{"formula": "pyrochlore Mo₂O₇Y₂", "case": "uniaxially strained by +0.8% along [001]", "xc": "PBEsol+DMFT", "electronic specific heat coefficient Cel/T [mJ/(mol K²)]": 139.0}
{"formula": "AgScW2O8", "sg": "C2/c", "xc": "r²SCAN", "S_vib(50 K) [J/(mol K)]": 22, "S_vib(100 K) [J/(mol K)]": 71, "S_vib(200 K) [J/(mol K)]": 168, "S_vib(298 K) [J/(mol K)]": 250, "S_vib(600 K) [J/(mol K)]": 426, "S_vib(1000 K) [J/(mol K)]": 571}
{"formula": "non-crystalline 60.8HfO₂–13.9Nb₂O₅–12.7La₂O₃–12.7BaO (mol%)", "xc": "r2SCAN+rVV10", "remark": "a learned potential made the glass", "phonon entropy at 300 K [k_B per atom]": 2.68, "zero-point vibrational energy [meV per atom]": 63.4}
{"formula": "FePd2Au", "sg": "P4/mmm", "xc": "r²SCAN", "ΔE_hull [meV per atom]": 0.0, "E_coh [eV atom⁻¹]": 4.23, "total DOS at the Fermi energy [per eV per atom]": 0.38, "bare Sommerfeld coefficient [mJ/(mol K²)]": 3.64, "ρ [g/cm^3]": 12.8, "ΔEf with SOC [eV atom⁻¹]": -0.159}
{"formula": "cubic Hf₂PdRu", "sg": "Fm-3m", "xc": "r²SCAN", "ΔE_hull [meV per atom]": 89, "E_coh [eV atom⁻¹]": 6.46, "total DOS at the Fermi energy [per eV per atom]": 0.71, "bare Sommerfeld coefficient [mJ/(mol K²)]": 6.68, "ρ [g/cm^3]": 13.4, "ΔEf with SOC [eV atom⁻¹]": -0.691}
{"formula": "trigonal C₆Nb₂Si₃W", "sg": "P3m1", "xc": "PBEsol+DMFT", "electronic specific heat coefficient Cel/T [mJ/(mol K²)]": 10.31}
{"formula": "trigonal CoIr₂Si₂", "sg": "P-3m1", "xc": "PBEsol+DMFT", "electronic specific heat coefficient Cel/T [mJ/(mol K²)]": 3.240}
{"formula": "Y3CuGeSe7", "sg": "P63", "xc": "r²SCAN", "S_vib(50 K) [J/(mol K)]": 58, "S_vib(100 K) [J/(mol K)]": 169, "S_vib(200 K) [J/(mol K)]": 337, "S_vib(298 K) [J/(mol K)]": 449, "S_vib(600 K) [J/(mol K)]": 653, "S_vib(1000 K) [J/(mol K)]": 804}
{"formula": "tetragonal K₂O₁₂SrV₄", "sg": "P4/nbm", "xc": "r²SCAN", "S_vib(50 K) [J/(mol K)]": 48, "S_vib(100 K) [J/(mol K)]": 142, "S_vib(200 K) [J/(mol K)]": 314, "S_vib(298 K) [J/(mol K)]": 445, "S_vib(600 K) [J/(mol K)]": 722, "S_vib(1000 K) [J/(mol K)]": 950}
{"formula": "orthorhombic AlV₂", "sg": "Fmmm", "xc": "PBEsol+DMFT", "electronic specific heat coefficient Cel/T [mJ/(mol K²)]": 7.083}
{"formula": "triclinic AgLa₃Pd", "sg": "P-1", "xc": "r²SCAN", "ΔE_hull [meV per atom]": 60, "E_coh [eV atom⁻¹]": 4.15, "total DOS at the Fermi energy [per eV per atom]": 0.85, "bare Sommerfeld coefficient [mJ/(mol K²)]": 10.00, "ρ [g/cm^3]": 7.22}
{"formula": "CuAu-ordered AsGa₂Sb", "xc": "GGA-PBEsol", "entropy at 298.15 K [J/(mol K)]": 144.76}
{"formula": "tetragonal As₂Co₂Nd(101) surface", "sg": "I4/mmm", "case": "7.4-Å-thick slab", "xc": "PBEsol+DMFT", "electronic specific heat coefficient Cel/T [mJ/(mol K²)]": 14.035}
{"formula": "cubic Co₇Sn", "sg": "Fm-3m", "xc": "PBEsol+DMFT", "electronic specific heat coefficient Cel/T [mJ/(mol K²)]": 120.96}
{"formula": "Zr2CN", "sg": "R-3m", "xc": "GGA-PBEsol", "entropy at 298.15 K [J/(mol K)]": 70.32}
{"formula": "tetragonal Co₂IrNi₉", "sg": "P4/mmm", "xc": "r²SCAN", "ΔE_hull [meV per atom]": 33, "E_coh [eV atom⁻¹]": 4.85, "total DOS at the Fermi energy [per eV per atom]": 1.13, "bare Sommerfeld coefficient [mJ/(mol K²)]": 31.8, "ρ [g/cm^3]": 10.56, "ΔEf with SOC [eV atom⁻¹]": 0.019}
{"formula": "amorphous Sn45Zn21Ga20Zr14 oxide", "xc": "r2SCAN+rVV10", "remark": "a learned potential made the glass", "phonon entropy at 300 K [k_B per atom]": 2.41, "zero-point vibrational energy [meV per atom]": 67.2}
{"formula": "Y3ZrAg2", "sg": "P4/mmm", "xc": "r²SCAN", "ΔE_hull [meV per atom]": 61, "E_coh [eV atom⁻¹]": 4.12, "total DOS at the Fermi energy [per eV per atom]": 0.79, "bare Sommerfeld coefficient [mJ/(mol K²)]": 11.16, "ρ [g/cm^3]": 6.30}
{"formula": "tetragonal Al₂CoIr₂NiZr₂", "sg": "P-4m2", "xc": "r²SCAN", "ΔE_hull [meV per atom]": 16, "E_coh [eV atom⁻¹]": 6.08, "total DOS at the Fermi energy [per eV per atom]": 0.43, "bare Sommerfeld coefficient [mJ/(mol K²)]": 8.08, "ρ [g/cm^3]": 10.13, "atomisation energy per atom including spin-orbit effects [eV atom⁻¹]": 5.85}
{"formula": "AgGa", "sg": "Pnma", "xc": "r²SCAN", "ΔE_hull [meV per atom]": 27, "E_coh [eV atom⁻¹]": 2.84, "total DOS at the Fermi energy [per eV per atom]": 0.23, "bare Sommerfeld coefficient [mJ/(mol K²)]": 1.08, "ρ [g/cm^3]": 8.45}
{"formula": "trigonal Ir₇Mn₂", "sg": "P-31m", "xc": "PBEsol+DMFT", "remark": "not the ground state", "electronic specific heat coefficient Cel/T [mJ/(mol K²)]": 60.669}
{"formula": "tetragonal AuRh", "sg": "I4₁/amd", "xc": "PBEsol+DMFT", "electronic specific heat coefficient Cel/T [mJ/(mol K²)]": 14.146}
{"formula": "tetragonal Al₂InY", "sg": "P4/mmm", "xc": "r²SCAN", "ΔE_hull [meV per atom]": 64, "E_coh [eV atom⁻¹]": 3.85, "total DOS at the Fermi energy [per eV per atom]": 0.34, "bare Sommerfeld coefficient [mJ/(mol K²)]": 3.20, "ρ [g/cm^3]": 5.13}
{"formula": "cubic BiPdSe", "sg": "F-43m", "xc": "r²SCAN", "ΔE_hull [meV per atom]": 170, "E_coh [eV atom⁻¹]": 3.21, "total DOS at the Fermi energy [per eV per atom]": 0.28, "bare Sommerfeld coefficient [mJ/(mol K²)]": 1.98, "ρ [g/cm^3]": 9.29, "ΔEf with SOC [eV atom⁻¹]": -0.202, "experiment": "BiPdSe (padmaite, P213): density = 9.86 g/cm³"}
{"formula": "CaFePN", "sg": "P4/nmm", "xc": "PBEsol+DMFT", "electronic specific heat coefficient Cel/T [mJ/(mol K²)]": 1.532}
{"formula": "rhombohedral Ba₂MnNbS₆", "sg": "R-3m", "xc": "r²SCAN", "ΔE_hull [meV per atom]": 48, "E_coh [eV atom⁻¹]": 4.73, "total DOS at the Fermi energy [per eV per atom]": 0.20, "bare Sommerfeld coefficient [mJ/(mol K²)]": 4.8, "ρ [g/cm^3]": 4.41}
{"formula": "cubic CaLaRh₂", "sg": "Fm-3m", "xc": "r²SCAN", "ΔE_hull [meV per atom]": 87, "E_coh [eV atom⁻¹]": 4.74, "total DOS at the Fermi energy [per eV per atom]": 0.46, "bare Sommerfeld coefficient [mJ/(mol K²)]": 4.36, "ρ [g/cm^3]": 7.54}
{"formula": "orthorhombic Ir₂Ru₃W₃", "sg": "Pmmm", "xc": "r²SCAN", "ΔE_hull [meV per atom]": 81, "E_coh [eV atom⁻¹]": 7.27, "total DOS at the Fermi energy [per eV per atom]": 0.64, "bare Sommerfeld coefficient [mJ/(mol K²)]": 12.08, "ρ [g/cm^3]": 17.73, "ΔEf with SOC [eV atom⁻¹]": -0.137}
{"formula": "cubic Hf₃O₈Ti", "sg": "P-43m", "xc": "PET-OMAD-S (machine-learned potential)", "minimum optical phonon frequency ω_min at the Γ point (imaginary modes negative) [cm-1]": 106.2, "mean linear thermal expansivity at 300 K [ppm/°C]": 7.638, "Grüneisen parameter at 300 K": 1.782, "constant-pressure heat capacity at 300 K [J/(mol K)]": 229.4, "entropy at 298.15 K [J/(mol K)]": 230.2}
{"formula": "rhombohedral Al₄C₅Zr₂", "sg": "R-3m", "xc": "r²SCAN", "heat capacity Cv at 50 K [J/(mol K)]": 12, "heat capacity Cv at 100 K [J/(mol K)]": 56, "heat capacity Cv at 200 K [J/(mol K)]": 139, "heat capacity Cv at 298 K [J/(mol K)]": 190, "heat capacity Cv at 600 K [J/(mol K)]": 248, "heat capacity Cv at 1000 K [J/(mol K)]": 264}
{"formula": "non-crystalline As₅Te₅₈Se₃₇", "xc": "r2SCAN+rVV10", "remark": "a learned potential made the glass", "phonon entropy at 300 K [k_B per atom]": 5.88, "zero-point vibrational energy [meV per atom]": 19.1}
{"formula": "hexagonal AlMg₆Zn", "sg": "P-6m2", "xc": "r²SCAN", "ΔE_hull [meV per atom]": 29, "E_coh [eV atom⁻¹]": 1.93, "total DOS at the Fermi energy [per eV per atom]": 0.35, "bare Sommerfeld coefficient [mJ/(mol K²)]": 6.56, "ρ [g/cm^3]": 2.46}